Simulation summary

Q: What does r2SCAN+rVV10 give for PN2H (space group R3)?
A: The total magnetic moment is 0.00 μB per formula unit.